Simulation summary

Calculations on Al2STe2 [C2/m, monoclinic] with r2SCAN+D3(BJ) yield a mean distance from the Al site to its first shell of neighbours of 2.180 Å.